formula & symmetry & theory & remark & formation energy [eV per atom] \\
\hline
orthorhombic GaInNAs & Pmn2$_1$ & LAK & doubtful: it includes the strain energy of another functional's geometry & -0.29 \\